Calculated properties

We ran DFT (r2SCAN) on Ca3Au7Sn2Ge2 (Imm2) and found that its N(EF) with SOC is 0.34 per eV per atom.
When HgGa2Se2 (R-3m) is calculated with DD-RSH-CAM with spin-orbit coupling, the calculated lowest direct band-to-band transition energy minus band gap in DD-RSH-CAM is 0.17 eV.
When a rhombohedral CuRhO2 (01-12)/cubic Si (100) heterostructure is calculated with r²SCAN+rVV10 with HSE06 band edges, the hole barrier from the film into the substrate is -0.66 eV and the electron barrier from the substrate into the film is 0.52 eV.
We ran DFT (r2SCAN) on Sc5Nb2O12 (C2/m) (in the La5Nb2O12 lattice) and found that its average nearest-neighbor distance is 2.005 Å and its average distance from the Sc site to its first coordination shell is 2.325 Å.
When LaGaGeO5 (Pbam) is calculated with hybrid DFT (HSE06), the calculated direct gap Eg^dir is 5.13 eV.
When K on Ba's site in Ba2ZrS4 (I4/mmm) is calculated with DD-RSH-CAM (remark: The perfect crystal gains by a distortion that a defect or a carrier set off in another calculation, so it is probably unstable at 0 K, and these numbers are for the undistorted form), the E(1+/1-) - E_VBM is 0.93 eV and the E_CBM - E(1+/1-) is 0.79 eV.
When Sc5SiTe4 (I4/m) is calculated with DFT (r2SCAN), the N(EF) with SOC is 0.44 per eV per atom.
We ran DFT (r2SCAN) on La2CuInS5 (Cmc21) (temp. 300 K) and found that its upper cut-off frequency enclosing 50% of the integrated spectral thermal conductivity κ(ω) for 100 nm grains is 50 cm-1 and its upper cut-off frequency enclosing 90% of the integrated spectral thermal conductivity κ(ω) for 100 nm grains is 135 cm-1.
We ran DFT (r2SCAN) on Ta2Rh4Zn3 (C2/m) and found that its CIE 1976 lightness is 78, its a* is 1, its CIELAB b* is 0.00 and its C* value in CIELAB color space is 1.
When Ruddlesden-Popper Ba4Zr3S10 (I4/mmm) is calculated with r²SCAN+rVV10, the hole effective mass in the ab plane is 1.6 m_0 and the mh* along c is 2.2 m_0.
We ran DFT (r2SCAN) on Cu2HgSnTe3Se (Cm) and found that its phonon mean free path at which the normalized cumulative κL reaches 0.5 (BTE with r2SCAN, T = 300 K) is 90.3 nm and its Γ_4ph/Γ_total of heat-carrying phonons at 300 K (r2SCAN, BTE) is 19.0 %.
We ran r²SCAN+rVV10 on CuMg3AlTe5 (P3m1) and found that its modulus of elasticity in shear is 23 GPa and its Young's modulus E is 61 GPa.
We ran r²SCAN+rVV10 on BaErCuSe3 (Cmcm) (temp. 600 K) and found that its median vg (heat carriers, lowest-κ direction) is 1.5 km/s and its median lifetime of the phonons responsible for heat conduction along the hardest heat-flow direction is 9.4 ps.
We ran AM05 on Sr4ZnTl (P4/mmm) and found that its density of states within about 0.2 eV of the Fermi energy is 0.692 states/eV per atom.
We ran the Boltzmann equation for a metal (r²SCAN, scaled by Ziman's formula, with PBEsol's spin-orbit correction) on ThRhPd2 (P4/mmm) (spin-orbit: if heavy) and found that its phonon contribution to the resistivity at 77 K from Ziman's formula with the r2SCAN functional and any spin-orbit coupling (SOC) correction is 2.50 μΩ cm.
When Si3As4 (P-43m) (uniaxial [111] strain of -4.5%) is calculated with DFT (r2SCAN), the strain energy per atom is 19.53 meV/atom and the uniaxial tensile stress (negative in compression) is -6.437 GPa.
When Nb4Se7S (P3m1) is calculated with GFN1-xTB (tight binding) (remark: doubtful: it relaxed to a cell whose proportions differ from the given one's by over 8%), the calculated band gap Eg is 0.0 eV.
When a configurationally random alloy of SrHf0.625Sn0.375O3 (I4/mcm) is calculated with DFT (r2SCAN) (remark: The cell didn't keep the structure that is given, since the atoms of one kind of site moved 0.32 Å together, so its values are those of a distorted form), the mixing energy is -10.1 meV/atom, the interaction parameter of mixing Ω_mix is -0.216 eV per shared site, the volumetric mass density is 7.16 g/cm^3 and the volume expansion relative to Vegard's rule is 0.1 %.
We ran r²SCAN+rVV10 on ScCrC2 (P63/mmc) and found that its volumetric mass density is 4.86 g/cm^3, its energy relative to the most stable decomposition products is -8 meV/atom, its atomisation energy per atom is 6.26 eV per atom and its density of states at the Fermi energy is 0.36 per eV per atom.
When rock-salt HfC (Fm-3m) is calculated with DFT (r2SCAN), the exothermicity of the reaction with Mg(s) is 0.00 eV per Mg atom and the weight gain in the first step of magnesium uptake is 0.0 %.
We ran r²SCAN with HSE06 band edges on a missing Cd atom (v_Cd) in ordered Mg0.25Cd0.75O (Pmmm) (1c site (0, 0, 0.5), most favorable growth conditions for this defect) (remark: further charges may be stable) and found that its formation energy (EF = Eg/2) is 2.09 eV.
We ran DFT (r2SCAN) on HfNiPt6 (P4/mmm) and found that its largest spin magnetic moment in an atom-centered sphere is 1.14 μ_B.
We ran DFT (r2SCAN) on potassium pentafluoroaluminate (P4/mmm) and found that its u_rms of K along c at 298 K is 0.123 Å, its r.m.s. amplitude of thermal vibration of K transverse to the c-axis at T = 298 K is 0.160 Å, its u_rms of Al along c at 298 K is 0.080 Å, its r.m.s. amplitude of thermal vibration of Al transverse to the c-axis at T = 298 K is 0.105 Å, its u_rms of F along c at 298 K is 0.135 Å and its r.m.s. amplitude of thermal vibration of F transverse to the c-axis at T = 298 K is 0.139 Å.
When conduction electrons in BaTl2 (P63/mmc) is calculated with r²SCAN with spin–orbit coupling (remark: The undoped crystal's own electrons and holes change the coefficient by 10 μV/K or more up to 10²⁰ per cm³ at 300 K, up to 10²¹ at 600 K and up to 10²¹ at 900 K, and the second set's often at heavier doping and lower temperature too. Those values hang on the overlap, and on giving electrons and holes the same relaxation time. r2SCAN can close a real gap. HSE06 gives these bands no gap), the S (300 K, doping 1e+18 cm⁻³) is -7 μV/K, the S (300 K, doping 1e+19 cm⁻³) is -9 μV/K, the S (300 K, doping 1e+20 cm⁻³) is -27 μV/K and the S (300 K, doping 1e+21 cm⁻³) is -50 μV/K.
When Ti3RuAg4 (P4/mmm) is calculated with DFT-PBEsol (remark: without LO-TO splitting), the highest phonon wavenumber at q = 0 (without LO–TO splitting) is 267 cm-1.
When Mn2HfSe6 (C2/m) (temp. 300 K) is calculated with r²SCAN+rVV10, the median free path of the heat carriers is 62 nm, the median velocity of the phonons responsible for heat conduction is 1.9 km/s and the τ_median of heat-conducting phonons is 29 ps.
We ran r²SCAN+rVV10 on glassy silicon calcium aluminum oxide (Si0.56Ca0.32Al0.12O1.62) (remark: a learned potential made the glass) and found that its Cahill–Pohl κ_min at 300 K is 1.0 W/(m·K), its high-temperature limit of the Cahill-Pohl minimum thermal conductivity is 1.2 W/(m·K), its speed of sound (longitudinal) is 5.56 km/s and its shear wave speed is 3.30 km/s.
When rhodium tetrafluoride (Fdd2) (temp. 600 K) is calculated with DFT (r2SCAN), the median heat-carrier speed in the most thermally conductive direction is 2.2 km/s and the κ-weighted median phonon lifetime for transport along the most conductive direction is 5.9 ps.
We ran GAM on Sc2Ag3 (I4/mmm) and found that its lowest zone-center optical phonon frequency (negative if imaginary) is 93.94 cm-1.
We ran r²SCAN+rVV10 with HSE06 band edges on a cubic ZnS (110)/orthorhombic LaFeO3 (001) heterostructure, fit 2 and found that its hole barrier from the film into the substrate is 1.10 eV and its electron barrier from the substrate into the film is 0.846 eV.
When VP4O12 (P21) is calculated with r²SCAN+U, the Weiss constant θ is -2.9 K.
We ran DFT (r2SCAN) on AgCuF3 (I4/mmm) and found that its hole effective mass in the ab plane is 0.99 m_0.